Computed values

P63/mmc Tb(0001) on Im-3m Cr(111) was studied in r²SCAN+rVV10, where its work of separation per unit area equals 3.51 J/m2, its minimum distance across the interface d_min equals 2.62 Å and its contact potential difference equals -0.402 eV.
orthorhombic Rb2Se3 (010) on cubic silicon (100), lattice match 2 was studied in r²SCAN+rVV10, where its work of separation per unit area equals 0.836 J/m2, its minimum distance across the interface d_min equals 2.41 Å and its interfacial dipole equals -2.95 eV.
Within r²SCAN+rVV10, P63/mmc Sm(0001) on Fm-3m BaS(100) (remark: this method failed a lab check: work of separation) is found to have a work of separation per unit area of 0.916 J/m2.
Within r²SCAN+rVV10, the ruthenium aluminide (110)–boron nitride (110) (zinc blende structure) interface (remark: this method failed its lab check) is found to have an interface separation energy of 2.06 J/m2, an effective work of adhesion min(W_sep, 2γ_metal) of 2.06 J/m2 and a Young's contact angle of 104 °.
orthorhombic La2TiO5 (010) on cubic cesium tellurium bromide (100) was studied in r²SCAN+rVV10, where its work of separation per unit area equals 0.30 J/m2, its minimum distance across the interface d_min equals 3.00 Å and its interfacial dipole equals -0.02 eV.
Within r²SCAN+rVV10, trigonal CaMg2Bi2 (0001) on tetragonal cadmium germanium arsenide (100) is found to have a work of separation per unit area of 0.95 J/m2 and a minimum distance across the interface d_min of 2.61 Å.
Im-3m Nb(110) on I41/a SrZnF4(101) was studied in r²SCAN+rVV10 (remark: this method failed a lab check: work of separation), where its work of separation per unit area equals 1.66 J/m2.
rutile ruthenium dioxide (100) on titanium dioxide (110) (P4_2/mnm), lattice match 4 was studied in r²SCAN+rVV10 (remark: this method failed a lab check: work of separation), where its work of separation per unit area equals 0.375 J/m2.